Calculated properties

With r2SCAN+U+rVV10, we obtain for Cd2MnBr6 (space group P-31m) an energy above the convex hull of 3 meV atom⁻¹ and a density of 4.98 g/cm^3.

With HSE06, we obtain for Ba2CoGa (space group R3m) a formation energy from the elements of 0.1 eV per atom.

Measurements on Li2In2GeS6 (Cc) find a density of 3.444 g/cm³ (monoclinic, calculated from X-ray cell). Calculations on monoclinic Li2In2GeS6 (space group Cc) with r²SCAN yield an energy above the convex hull of 6 meV atom⁻¹, a cohesive energy of 3.62 eV per atom and a density of 3.34 g/cm^3.

With r2SCAN + SOC, we obtain for orthorhombic K3NbSe4 (space group Pnma) a spin-orbit-induced spin splitting in the valence band of 0.00 meV, a valence-band spin-splitting strength α_v of 0.00 eV Å, a SOC-induced conduction-band spin splitting of 0.00 meV and a conduction-band spin-splitting coefficient α of 0.00 eV Å.